Computed values

We ran r2SCAN meta-GGA on tetragonal Eu₂PtH₄ (I4/mmm) and found that its net magnetic moment μ is 2.00 Bohr magnetons per atom.
We ran r2SCAN+rVV10 on CdGa2SnAs4 (I-42m) and found that its net magnetic moment μ is 0.00 Bohr magnetons per atom.
We ran r2SCAN meta-GGA on orthorhombic Mo₃Fe (Cmmm) and found that its net magnetic moment μ is 0.00 Bohr magnetons per atom.
We ran r2SCAN+rVV10 on CuSnOF7 (P21/c) (remark: the magnetic order is undecided) and found that its net magnetic moment μ is 0.08 Bohr magnetons per atom.
When Co(VO)2(PO4)2·4H2O (P-1) is calculated with r2SCAN+U, the net magnetic moment μ is 0.00 Bohr magnetons per atom.
We ran r2SCAN meta-GGA on monoclinic YFe₃Ge₂ (C2/m) and found that its net magnetic moment μ is 1.25 Bohr magnetons per atom.
When triclinic CuWMoO₇ (P1̄) is calculated with r2SCAN meta-GGA, the net magnetic moment μ is 0.00 Bohr magnetons per atom.
When hexagonal RbScO₂ (P6₃/mmc) is calculated with r2SCANh, the net magnetic moment μ is 0.00 Bohr magnetons per atom.